First-principles data

rutile VO2 (P42/mnm) by PBE → unit-cell volume 59.86 Å³, number of atoms in the cell 6